Calculated properties

formula & method & remark & electronic term of the EO tensor element r$_{33}$ [pm/V] & electronic term of the EO tensor element r$_{13}$ [pm/V] & electronic term of the EO tensor element r$_{23}$ [pm/V] & electronic term of the EO tensor element r$_{51}$ [pm/V] & electronic term of the EO tensor element r$_{42}$ [pm/V] \\
\hline
δ-bismuth triborate & r2SCAN meta-GGA & signs depend on the cell's orientation & 0.22 & -0.61 & -0.45 & -0.58 & -0.43 \\